Simulation summary

Formula	Space group	System	Theory	Remark	Result
ordered HgGe0.5Si0.5As2	I-4	H interstitial (H_i)	r2SCAN+rVV10 with HSE06 band edges	-	transition level above valence band (+1/0) 0.09 eV; transition level below conduction band (+1/0) 0.00 eV
CdI2-type HfS2	-	Al-on-Hf substitution (AlHf)	HSE06	further charges may be stable	transition level above valence band (+1/-1) 0.24 eV; transition level below conduction band (+1/-1) 1.62 eV
wolframite-type InVO4	-	In self-interstitial (In_i)	r2SCAN with HSE06 band edges	further charges may be stable	transition level above valence band (+3/+2) 2.08 eV; transition level below conduction band (+3/+2) 0.95 eV
α-Si3N4	-	Ta interstitial (Ta_i)	r2SCAN with HSE06 band edges	further charges may be stable	transition level above valence band (+1/-1) 4.70 eV; transition level below conduction band (+1/-1) 1.43 eV; transition level above valence band (-1/-3) 5.53 eV; transition level below conduction band (-1/-3) 0.60 eV
o-HfO2	Pca2_1	C-on-O substitution (CO), Wyck. 4a, frac. coords. 0.23 0.96 0.75	HSE06	-	transition level above valence band (-1/-2) 3.04 eV; transition level below conduction band (-1/-2) 3.05 eV
BaAl(BO3)F2	P-62c	Al vacancy (VAl)	r2SCAN with HSE06 band edges	-	transition level above valence band (+2/+1) 0.94 eV; transition level below conduction band (+2/+1) 7.36 eV; transition level above valence band (+1/0) 1.03 eV; transition level below conduction band (+1/0) 7.27 eV; transition level above valence band (0/-1) 2.15 eV; transition level below conduction band (0/-1) 6.15 eV
ordered ZnSn0.5Si0.5As2	I-4	Sn vacancy (VSn)	HSE06	further charges may be stable	transition level above valence band (+2/+1) 0.39 eV; transition level below conduction band (+2/+1) 0.97 eV; transition level above valence band (+1/0) 0.50 eV; transition level below conduction band (+1/0) 0.86 eV; transition level above valence band (0/-3) 1.17 eV; transition level below conduction band (0/-3) 0.20 eV
ordered Ga1.5Al0.5O3	P-1	F-on-O substitution (FO), crystallographic site 2i, (x, y, z) = (0.23, 0.33, 0.39)	HSE06	further charges may be stable	transition level above valence band (+1/0) 4.59 eV; transition level below conduction band (+1/0) 0.04 eV
AgIn5Se8	P-42m	Se vacancy, site 4n at 0.28 0.28 0.88	r2SCAN+rVV10 with HSE06 band edges	-	transition level above valence band (+1/0) 0.15 eV; transition level below conduction band (+1/0) 1.03 eV
Ca3BN3	P4/mmm	N vacancy (VN), Wyckoff 1c, x = 0.5, y = 0.5, z = 0	HSE06	further charges may be stable	transition level above valence band (+2/+1) 0.84 eV; transition level below conduction band (+2/+1) 0.49 eV; transition level above valence band (+1/0) 1.30 eV; transition level below conduction band (+1/0) 0.02 eV
amorphous In2O3	-	Ag on In's site, mean over sites	HSE06	this method failed its lab check; a learned potential made the glass; often metastable	transition level above valence band (-1/-2) 2.22 eV; transition level below conduction band (-1/-2) -0.10 eV
orthorhombic AgGaS2	-	F-on-S substitution (FS), Wyck. 4a, frac. coords. 0.1 0.14 0.61	HSE06	-	transition level above valence band (+1/-1) 1.99 eV; transition level below conduction band (+1/-1) 0.39 eV
WO3	P21/c	Mo on W's site	HSE06	further charges may be stable	transition level above valence band (0/-2) 2.53 eV; transition level below conduction band (0/-2) 0.55 eV
smirnite (Bi2O2(TeO3))	-	Fe-on-Te substitution (FeTe)	HSE06	-	transition level above valence band (+2/-1) 0.84 eV; transition level below conduction band (+2/-1) 2.30 eV; transition level above valence band (-1/-2) 2.02 eV; transition level below conduction band (-1/-2) 1.12 eV
Mg4TeSe2S	P-4m2	Se vacancy	HSE06	-	transition level above valence band (+2/0) 1.30 eV; transition level below conduction band (+2/0) 1.56 eV
LiGeBO4	I-4	Ge vacancy (VGe)	r2SCAN with HSE06 band edges	-	transition level above valence band (+4/+3) 0.20 eV; transition level below conduction band (+4/+3) 6.58 eV; transition level above valence band (+3/+2) 0.94 eV; transition level below conduction band (+3/+2) 5.84 eV; transition level above valence band (+2/+1) 1.79 eV; transition level below conduction band (+2/+1) 5.00 eV
rhombohedral AgBiSe2	-	Se vacancy (VSe)	r2SCAN with HSE06 band edges	further charges may be stable	transition level above valence band (+2/0) 0.30 eV; transition level below conduction band (+2/0) 0.42 eV
Tl2SiS3	P-1	S-on-Tl antisite defect (STl), crystallographic site 2i, (x, y, z) = (0.06, 0.11, 0.17)	HSE06	-	transition level above valence band (+1/-1) 1.07 eV; transition level below conduction band (+1/-1) 1.57 eV
ordered In0.5Al0.5As	R3m	H interstitial (H_i)	r2SCAN+rVV10 with HSE06 band edges	-	transition level above valence band (+1/-1) 0.53 eV; transition level below conduction band (+1/-1) 0.85 eV
Sc6WO12	R-3	C-on-O substitution (CO), on the 18f position with (x, y, z) = (0.02, 0.18, 0.88)	r2SCAN with HSE06 band edges	further charges may be stable	transition level above valence band (+4/0) 2.72 eV; transition level below conduction band (+4/0) 1.94 eV; transition level above valence band (0/-2) 2.90 eV; transition level below conduction band (0/-2) 1.76 eV
NaYRuH6	F-43m	Y vacancy (VY)	r2SCAN with HSE06 band edges	further charges may be stable	transition level above valence band (0/-1) 1.61 eV; transition level below conduction band (0/-1) 2.33 eV; transition level above valence band (-1/-3) 2.59 eV; transition level below conduction band (-1/-3) 1.35 eV
α-quartz SiO2	P3_221	C–P complex (CO–PSi)	HSE06	C_O–P_Si(-1) is lower with its parts further apart	transition level above valence band (0/-1) 5.06 eV
zircon-type ZrSiO4	-	P–vacancy complex (PSi–VSi)	HSE06	the host may rearrange around P_Si–v_Si(+2); P_Si–v_Si(+1) can rearrange into a lower defect; the host may rearrange around P_Si–v_Si(+1); P_Si–v_Si can rearrange into a lower defect; a lower state of P_Si–v_Si(+2) may be missing	transition level above valence band (+2/+1) 1.34 eV; transition level below conduction band (+2/+1) 5.11 eV
Sr(SCN)2	C2/c	H interstitial (H_i)	r2SCAN with HSE06 band edges	-	transition level above valence band (+1/0) 2.30 eV; transition level below conduction band (+1/0) 2.71 eV; transition level above valence band (0/-1) 2.58 eV; transition level below conduction band (0/-1) 2.43 eV
cubic BN	-	boron–nitrogen divacancy (VB–VN)	HSE06	-	transition level above valence band (-1/-2) 2.90 eV; transition level below conduction band (-1/-2) 2.89 eV
AgCuCdSiSe4	I-4	Sr on Ag's site	DD-RSH-CAM	-	transition level above valence band (+1/0) 1.84 eV; transition level below conduction band (+1/0) 0.01 eV
monoclinic ZrO2	P21/c	Ga on Zr's site next to Sr on Zr's site	r²SCAN	the host may rearrange around Ga_Zr–Sr_Zr(0); the host may rearrange around Ga_Zr–Sr_Zr(-1)	transition level above valence band (0/-1) 0.07 eV
Mg3TeO6	R-3	Mg-on-Te antisite defect (MgTe), Wyck. 3a, frac. coords. 0 0 0	HSE06	-	transition level above valence band (-3/-4) 3.78 eV; transition level below conduction band (-3/-4) 1.32 eV
BiSbTe3	R3m	Bi vacancy (VBi)	r2SCAN+rVV10 with HSE06 band edges	further charges may be stable	transition level above valence band (+1/-3) 0.06 eV; transition level below conduction band (+1/-3) 0.58 eV
BaCu2GeS4	P3121	Cu on Ba's site	r2SCAN with HSE06 band edges	further charges may be stable	transition level above valence band (-1/-3) 2.12 eV; transition level below conduction band (-1/-3) 0.26 eV
CsRb2CdH5	I4/mcm	Li-on-Cd substitution (LiCd)	HSE06	-	transition level above valence band (+1/-1) 1.60 eV; transition level below conduction band (+1/-1) 2.19 eV
Sr2MgSb2	Cmc2_1	Sb vacancy (VSb), Wyck. 4a, frac. coords. 0 0.44 0.79	r2SCAN+rVV10 with HSE06 band edges	-	transition level above valence band (+2/+1) 0.46 eV; transition level below conduction band (+2/+1) 0.90 eV; transition level above valence band (+1/0) 1.26 eV; transition level below conduction band (+1/0) 0.10 eV